Within r2SCAN+rVV10, Cd3AsAt3 (Pmm2) is found to have a total magnetic moment of 0.00 μB/formula unit. LuCo4B (P6/mmm) was studied in r2SCAN meta-GGA, where its magnetic moment equals 4.58 μB per formula unit. Within r2SCAN meta-GGA, Mn6CoOs (Cmmm) is found to have a net moment per formula unit of 8.81 μB. Within r2SCAN meta-GGA, CuAl2Sn2As5 (C2) is found to have a magnetic moment of 0.00 μB/formula unit. Sc9Co4Ga2Ge (P4/mmm) was studied in r2SCAN meta-GGA (remark: the magnetic order is undecided), where its total spin moment equals 4.68 μB per formula unit. Nb6O12I7 (C2/m) was studied in r2SCAN+rVV10, where its magnetic moment equals 0.00 μB per formula unit. Within r2SCAN+U, Ni3MnFe2O8 (Imma) is found to have a magnetic moment per formula unit of 0.00 μB. Co3H (P6_3/mmc) was studied in r2SCAN meta-GGA, where its total spin moment equals 5.06 μB per formula unit.